According to r2SCAN, Gd2Co3P4 (P-4m2) has a volume of 15.1 Å³/atom. At the DD-r²SCANH with spin-orbit coupling level, rutile SnO2 (P42/mnm) shows a theoretical band gap of 3.97 eV. Experiment gives it a band gap of 3.6 eV (rutile, single crystal).